trigonal In2NAs (P3m1, trigonal) was studied in CHGNet 0.3.0 (machine-learned potential) (remark: doubtful: it relaxed to a cell whose proportions differ from the given one's by over 8%), where its unit cell volume equals 86.59 Å³, its number of atoms in the cell equals 4 and its volume per atom equals 21.65 Å³.
Within r2SCAN+rVV10, trigonal K2SrTe2 (P-3m1, trigonal) is found to have a unit cell volume of 200.3 Å³ and a number of atoms in the cell of 5.